First-principles data

DFT-LDA gives rock salt ZrC (+3% biaxial strain in the (110) plane, other dimensions held) a density of states N(E) averaged over approximately E_F ± 0.2 eV of 0.158 states/eV per atom, a Fermi velocity averaged over the Fermi surface of 5.414 10⁵ m/s, an energy relative to the unstrained structure of 40.05 meV atom⁻¹ and an average in-plane stress (σ_xx + σ_yy)/2 (tensile > 0) of 15.94 GPa.
DFT (r2SCAN) gives tetragonal ordered Ta0.8Nb0.2Mo (P4/mmm) (+0.75% shear strain between [100] and [001]) a density of states N(E) averaged over approximately E_F ± 0.2 eV of 0.651 states/eV per atom, an energy relative to the unstrained structure of 0.087 meV atom⁻¹ and a shear stress component of 0.331 GPa.
DFT (PBEsol) predicts that tetragonal Au8Ag (I4/mmm) (+0.5% uniaxial strain along [110]) (remark: doubtful) has a density of states N(E) averaged over approximately E_F ± 0.2 eV of 0.252 states/eV per atom.
PBEsol+SOC gives tetragonal WRuIr2 (I-4m2) (on the lattice of WRuNi2) a density of states N(E) averaged over approximately E_F ± 0.2 eV of 0.625 states/eV per atom.
LAK gives monoclinic MgGa (C2/m) a density of states N(E) averaged over approximately E_F ± 0.2 eV of 0.339 states/eV per atom and a Fermi velocity averaged over the Fermi surface of 11.58 10⁵ m/s.
DFT (PBEsol) gives WVPd4 (P4/mmm) a density of states N(E) averaged over approximately E_F ± 0.2 eV of 0.890 states/eV per atom.
TM predicts that monoclinic Pt2Cu3Au3 (Pm) (Pm order with 43% unlike pairs) has a density of states N(E) averaged over approximately E_F ± 0.2 eV of 0.405 states/eV per atom.
LDA+SOC gives the (0 1 0) surface plane of monoclinic PtSeTe (P21/m) (7.8 Å film) a density of states N(E) averaged over approximately E_F ± 0.2 eV of 0.611 states/eV per atom.
DFT (r2SCAN) gives rhombohedral ZnGeAs2 (R3m) a density of states N(E) averaged over approximately E_F ± 0.2 eV of 0.126 states/eV per atom.
DFT (PBEsol) gives AlB2-type TaB2 (+3.6% uniaxial strain along [11-20], other dimensions held) a density of states N(E) averaged over approximately E_F ± 0.2 eV of 0.340 states/eV per atom, a Fermi velocity averaged over the Fermi surface of 8.477 10⁵ m/s, an energy relative to the unstrained structure of 20.59 meV atom⁻¹ and a uniaxial stress (tension positive) of 19.32 GPa.
DFT (PBEsol) gives FeCo5Al4 (P4/mmm) (at 10 GPa) a density of states N(E) averaged over approximately E_F ± 0.2 eV of 0.458 states/eV per atom, a spin polarization around the Fermi energy of 4.18 %, a largest local spin magnetic moment μ_spin of 2.708 μ_B, a magnetocrystalline anisotropy per atom (positive favours an easy axis over an easy plane) of 0.015 meV atom⁻¹, a MAE per unit volume (positive for easy-axis anisotropy) of 0.222 MJ/m³ and an orbital part of the moment on the most strongly magnetic element of 0.047 μ_B.
hybrid DFT (HSE06) predicts that rhombohedral Cu2SnSb (R-3m) has a density of states N(E) averaged over approximately E_F ± 0.2 eV of 0.329 states/eV per atom and a Fermi velocity averaged over the Fermi surface of 12.37 10⁵ m/s.